Simulation summary

When AuGaSe2 (space group I-42m) is calculated with PET-OMAD-S (machine-learned potential), the volume of the unit cell is 409.2 Å³ and the number of formula units Z is 4.
When CaRhGeSi2 (space group I4mm) is calculated with DFT-r2SCAN, the volume of the unit cell is 177.9 Å³, the number of formula units Z is 2 and the volume per atom is 17.79 Å³.
When Pd2ZnAl2 (space group P4/mbm) is calculated with DFT-r2SCAN, the volume of the unit cell is 150.8 Å³, the number of atoms in the cell is 10 and the volume per atom is 15.08 Å³.
When NbW3Te6Se2 (space group Pmm2) is calculated with r2SCAN+rVV10, the volume of the unit cell is 297.5 Å³ and the number of atoms in the cell is 12.
When Ag3GaSiO5 (space group Pna21) is calculated with DFT-r2SCAN, the volume of the unit cell (Z = 4) is 541.2 Å³.
We ran r2SCAN+rVV10 on Mo15Sn2Bi2 (space group P4/mmm) and found that its volume of the unit cell (19 atoms) is 349.2 Å³ and its volume per atom is 18.38 Å³.
When KFeAs3O9 (space group R3) is calculated with PBE+U, the volume of the unit cell (hexagonal axes, Z = 3) is 761.5 Å³.
When SrAl4 (space group I4/mmm) is calculated with DFT-PBEsol, the volume of the unit cell (10 atoms) is 217.2 Å³ and the volume per atom is 21.72 Å³.